Formula; Symmetry; System; Functional; Result
PaS₂I; Pmmn; at T = 300 K; r2SCAN+rVV10; "intragranular κ_lat along the a axis (grain size 100 nm) 4.5 W m⁻¹ K⁻¹; intragrain lattice thermal conductivity along b for a grain size of 100 nm 3.2 W m⁻¹ K⁻¹; lattice contribution to the thermal conductivity along c within one grain of size 100 nm 0.65 W m⁻¹ K⁻¹"
NbMoIr₂; P4/mmm; -; r2SCAN; computed band gap including spin-orbit coupling 0.00 eV